Simulation summary

| Compound | Space group | Method | Computed band gap [eV] |
|---|---|---|---|
| AuCu2S2 | I4/mmm | PBEsol | 0.00 |